crystal; space group; case; theory; median free path (heat carriers) [nm]; median speed (heat carriers) [km/s]; median lifetime (heat carriers) [ps]
Mn2GeSe4 olivine; -; at 600 K; r2SCAN meta-GGA; 11; 2.0; 4.4
BaTeO4; P2_1/c, monoclinic; at 300 K; r2SCAN meta-GGA; 16; 1.9; 8.5
CrSb3P6O24; R3, rhombohedral; at 300 K; r²SCAN+U; 14; 3.0; 3.6
Mg3VO4; Cmmm; at 300 K; r²SCAN+U; 53; 5.1; 9.4
CoO2; C2/m, monoclinic; at 600 K; r²SCAN+U+rVV10; 35; 5.2; 6.0
SnAg4P10; R3m, rhombohedral; at 600 K; r2SCAN meta-GGA; 32; 2.4; 8.7
Zn2CuBa2P3; P6_3/mmc, hexagonal; at 300 K; r2SCAN meta-GGA; 40; 2.3; 14
InNi3; P6_3/mmc, hexagonal; at 300 K; r2SCAN meta-GGA; 13; 2.4; 4.8
La2Te4SeS; Amm2, orthorhombic; at 300 K; r²SCAN+rVV10; 12; 1.9; 5.7
Ho2ZnS2O14Te2; P-1, triclinic; at 300 K; r2SCAN meta-GGA; 15; 2.3; 6.2
CaMg14CoO16; P4/mmm; at 600 K; r²SCAN+U; 67; 5.8; 12
AlTe; P6_3/mmc, hexagonal; at 600 K; r²SCAN+rVV10; 47; 2.0; 22
InNa3Cl6; P-31c, trigonal; at 300 K; r²SCAN+rVV10; 15; 1.6; 8.1
Zn8Se7S; F-43m, cubic; at 300 K; r2SCAN meta-GGA; 190; 2.2; 66
Ta3SBr7; Cm, monoclinic; at 600 K; r²SCAN+rVV10; 27; 2.1; 12
ZnBa2S3; Pnma, orthorhombic; at 600 K; r²SCAN+rVV10; 16; 2.2; 6.2